formula, space group, method, resistivity at 300 K of a square wire 8 nm wide [μΩ cm]
Li2RhGa, "F-43m, No. 216", PBEsol, 21.7
LaRu2As2, I4/mmm, PBEsol, 31.9
K5CdP, "P-6m2, No. 187", PBEsol, 28.7
Ti2GeC MAX phase, P63/mmc, PBEsol, 26.5